Calculated properties

Ta₂NbB₆ (P6/mmm, no. 191) was studied in mBEEF, where its cell volume V equals 80.98 Å³ and its number of formula units Z equals 1. Within r2SCAN+rVV10, PbLa₂Sb₂Te₃ (P4/nmm, no. 129) is found to have a conventional cell volume (Z = 4) of 1014 Å³. SrGe₂O₅ (Cmce, no. 64) was studied in hybrid DFT (HSE06), where its volume of the unit cell (Z = 8) equals 734.1 Å³. Within MEAM (force field), MnFeNi₂ (P4/mmm, no. 123) (remark: doubtful: it relaxed to a cell whose proportions differ from the given one's by over 8%) is found to have a cell volume V of 46.37 Å³ and a number of atoms in the cell of 4. Y₂CuNi (P4/mmm, no. 123) was studied in DFT (PBEsol), where its unit cell volume equals 77.28 Å³ and its number of atoms in the cell equals 4. CsNiO₂ (Fd3̄m, no. 227) was studied in r2SCAN+U, where its unit cell volume equals 586.6 Å³ and its number of atoms in the cell equals 32. Within DFT (r2SCAN), Sr₃Ge₂B₆O₁₆ (P1̄, no. 2) is found to have a unit cell volume of 295.4 Å³, a number of atoms in the cell of 27 and a volume per atom of 10.94 Å³. Nb₅Sb₂Te₂ (C2/m, no. 12) was studied in DFT (r2SCAN), where its unit cell volume (Z = 2) equals 393.3 Å³ and its volume per atom equals 21.85 Å³. Within PET-OMat-S (machine-learned potential), CdHg2ZnTe4 (P-4m2) is found to have a unit-cell volume of 278.7 Å³ and a number of formula units Z of 1. Within PET-OMat-S (machine-learned potential), CoRuSi₂ (P4/mmm, no. 123) is found to have a cell volume of 47.06 Å³ and a number of formula units Z of 1. Er₆Pd₂Al (Immm, no. 71) was studied in DFT (r2SCAN), where its cell volume V equals 902.5 Å³, its number of formula units Z equals 4 and its volume per atom equals 25.07 Å³. LaMgAuZn (F4̄3m, no. 216) was studied in DFT (r2SCAN), where its unit cell volume equals 359.5 Å³ and its number of atoms in the cell equals 16.